Simulation summary

formula  symmetry  system  functional  remark  result
Mo4GaTe4Se4  F-43m  -  TM  doubtful: the smearing may have much effect on the result  spin polarization around the Fermi energy -11.93 %; largest on-site spin moment 0.191 μB
Al3GaS2Te4  P1  -  optB88-vdW  doubtful: it includes the strain energy of another functional's geometry  enthalpy of formation -0.66 eV/atom
Mn2AgZn9  P4/mmm  -  r²SCAN  -  Mn 3d partial density of states at the Fermi level per eV per Mn atom 0.60; Ag 4d partial density of states at the Fermi level per eV per Ag atom 0.031; Zn 3d partial density of states at the Fermi level per eV per Zn atom 0.006
LaCuZn2  Cmcm  -  r²SCAN  -  average Bader volume of La 22.3 Å3; average Bader volume of Cu 17.1 Å3; average Bader volume of Zn 18.2 Å3
Nb5WC3N3  P3m1  neutral N vacancy (site 1 of 3), periodic cell with 48 atoms  r²SCAN  -  density of states N(E) averaged over approximately EF ± 0.4 eV 0.352 states/eV per atom
TlY(CO3)2  C2/c  -  r²SCAN  -  me* (11° from a*) 1.1 m0; effective electron mass in the b direction 1.7 m0; electron m* at 11° relative to the c axis 5.5 m0
C7H7KO6S  P-1  (100) surface plane, H2O2 termination above 2 H, from the bulk band edges  r²SCAN+rVV10  -  surface IP 6.94 eV
LaAu11Zn  C2/m  -  r²SCAN  -  La 5d partial density of states at the Fermi level per eV per La atom 0.52; La 4f partial density of states at the Fermi level per eV per La atom 0.10; Au 5d partial density of states at the Fermi level per eV per Au atom 0.073; Zn 3d partial density of states at the Fermi level per eV per Zn atom 0.007